AgSnO(PO₄) (space group C2/c)
functional: r²SCAN
remark: without LO-TO splitting
maximum zone-center phonon frequency (no LO-TO splitting): 1038 1/cm

Y₃CuZn₂Al₃ (space group P6̄2m)
functional: PET-OMAD-S (machine-learned potential)
remark: without LO-TO splitting
maximum zone-center phonon frequency (no LO-TO splitting): 282 1/cm

Sc₄GeSe₂S (space group P2/m)
functional: r²SCAN
⟨V_Bader⟩(Sc): 11.3 Å3
⟨V_Bader⟩(Ge): 29.5 Å3
⟨V_Bader⟩(Se): 29.4 Å3
⟨V_Bader⟩(S): 26.0 Å3

Pt₃CrO₈ (space group P6₃mc)
functional: r²SCAN
elastic stiffness C11: 293 GPa
elastic stiffness C12: 126 GPa
elastic stiffness C13: 95.3 GPa
elastic stiffness C33: 160 GPa
elastic stiffness C44: 65.5 GPa

amorphous tin indium zinc gallium oxide (In/(Sn+In+Zn+Ga) = 0.22, Zn/(Sn+In+Zn+Ga) = 0.11, Ga/(Sn+In+Zn+Ga) = 0.1)
functional: r²SCAN+rVV10
remark: a learned potential made the glass
harmonic c_V at 500 K: 0.453 J g⁻¹ K⁻¹
harmonic c_V at 600 K: 0.468 J g⁻¹ K⁻¹

hexagonal BN(0001)/Cu₂HgGeS₄(110) interface
functional: r²SCAN+rVV10
work of separation per unit area: 0.205 J m-2
shortest film–substrate distance: 3.08 Å
interface dipole barrier: -0.194 eV

In₂Cu₂BiSb (space group P4̄m2), external pressure of 1 GPa
functional: HSE
calculated E_g: 0.00 eV

Sr4RhO6 (space group R-3c)
functional: r²SCAN
energy above hull (E_hull): 0.0 meV atom⁻¹
cohesive energy (E_coh): 5.21 eV/atom
crystal density: 5.64 g/cc

CuP₂ (space group P2₁/c), temp. 600 K
functional: r²SCAN
κ_ph ∥ a: 1.5 W/(m·K)
κ_L,b: 1.2 W/(m·K)
lattice thermal conductivity along the c axis: 1.5 W/(m·K)

C22H28I2N4O2PtS2 (space group P-1)
functional: r²SCAN
r2SCAN band gap before spin-orbit correction: 2.42 eV

Ge₂N₂O (space group Cmc2₁)
functional: GGA-PBEsol
effective mass of electrons: 0.32 m_e

Mn6Fe7 (space group C2/m)
functional: r²SCAN
calculated E_g: 0.00 eV

Zn₄Se₃S (space group R3m)
functional: r²SCAN
remark: signs depend on the cell's orientation
lattice-mediated part of the Pockels coefficient r33: -0.27 pm/V
lattice-mediated part of the Pockels coefficient r22: -0.25 pm/V
lattice-mediated part of the Pockels coefficient r51: 0.17 pm/V
lattice-mediated part of the Pockels coefficient r13: 0.16 pm/V

AuSn₄(001)/Sm₂O₂S(0001) interface
functional: r²SCAN+rVV10
remark: this method failed a lab check: work of separation
work of separation per unit area: 0.56 J m-2

Ta₆NbRu₂ (space group C2/m)
functional: r²SCAN
Re ε_r at 633 nm wavelength: -2.7
imaginary part of the dielectric constant at a wavelength of 633 nm: 30

AuGaSSe (space group I2₁2₁2₁)
functional: GGA-PBEsol
cell volume per atom: 22.3 Å3/atom